crystal	space group	theory	shear modulus (VRH average) [GPa]	E_Hill [GPa]	elastic stiffness coefficient c11 [GPa]	elastic stiffness coefficient c12 [GPa]	elastic stiffness coefficient c13 [GPa]	elastic stiffness coefficient c33 [GPa]
Mg2ZnSTe2	P3m1	MACE-MPA-0+D3(BJ) (machine-learned potential)	11.28	31.04	57.25	35.48	26.66	84.22